[DD-RSH-CAM] zinc blende gallium arsenide (F-43m, #216), Mo in an interstitial position (Mo_i): emission linewidth at 300 K for hole capture by the 0 charge state = 0.24 eV
[r2SCAN with HSE06 band edges] HfO2 (Pca21), Fe on Hf's site: emission linewidth at 300 K for hole capture by the -2 charge state = 0.61 eV
[HSE06 hybrid DFT] 8H-silicon carbide, vacancy on the C sublattice (V_C), Wyckoff position 2b at (1/3, 2/3, 0.22): emission linewidth at 300 K for hole capture by the +1 charge state = 0.52 eV
[r2SCAN+rVV10 with HSE06 band edges] alpha-platinum dioxide (P63mc, #186), H in an interstitial position (H_i): emission linewidth at 300 K for hole capture by the 0 charge state = 0.50 eV